Calculations on TlBiCl4 in P2/c with r²SCAN+rVV10 yield an E_form of -1.23 eV/atom.
Calculations on As2GaIn2P in I-4m2, no. 119 with r²SCAN+D3(BJ) yield a volume of 25.2 A^3/atom.